DFT results

r2SCAN meta-GGA run on Be2As2O7 (P-1, triclinic) finished: volume of the conventional unit cell = 95.70 Å³, number of atoms in the cell = 11